1. iron titanium vanadium oxide FeTiV4O12 (C2): r2SCAN+U electron DOS effective mass 6.8 m_0, CB effective density of states at 300 K 4.5e+20 per cm³, gap to the next-higher conduction band in the same spin channel 0.02 eV, density of states effective mass of holes 19 m_0, valence band effective density of states N_v at 300 K 2.2e+21 per cm³, energy separation to the next valence band of the same spin 0.21 eV
2. zinc manganese aluminum selenide ZnMnAl4Se8 (P-4): r2SCAN+rVV10 electron DOS effective mass 0.64 m_0, CB effective density of states at 300 K 1.3e+19 per cm³, gap to the next-higher conduction band in the same spin channel 0.04 eV, effective hole mass 3.9 m_0, density of states effective mass of holes 5.8 m_0, valence band effective density of states N_v at 300 K 3.5e+20 per cm³